Computed values

Q: What does HSE06 give for RbCaMn2Cl8 [P-3]?
A: The computed band gap is 0.00 eV.

Task: estimate the HISS+SOC result for Ba1 Sn3 Zn2 [#191].
Answer: computed band gap 0.00 eV

Task: estimate the r2SCAN result for Ag2 La3 Rh2 Si4 [#71].
Answer: computed band gap 0.00 eV

Task: estimate the HSE06 result for Al1 Cu2 In1 Se4 [#82].
Answer: computed band gap 1.46 eV

Q: What does r2SCAN+U give for F6 Mn1 Sn1 [#149]?
A: The computed band gap is 3.13 eV.

Task: estimate the LDA result for C5 Nb2 Si2 V1 [#156].
Answer: computed band gap 0.00 eV

Q: What does r2SCAN give for Ni2 Pt1 Sc4 [#166]?
A: The computed band gap is 0.00 eV.

Q: What does LDA give for Sr2Mo2CP2 [C2/m] (+1% biaxial strain in the (100) plane)?
A: The computed band gap is 0.00 eV.

Q: What does r2SCAN+U give for Ni1 O4 Ti1 [#109]?
A: The computed band gap is 0.19 eV.

Q: What does HSE06 give for Cl6 Cu1 Fr2 Mn1 [#139]?
A: The computed band gap is 1.80 eV.

Q: What does r2SCAN+U give for KCu3O4 [P4/mmm]?
A: The computed band gap is 1.03 eV.

Q: What does DD-RSH-CAM with spin-orbit coupling give for Cs10MnGa9O20(OH)4 [P1]?
A: The computed band gap is 3.55 eV.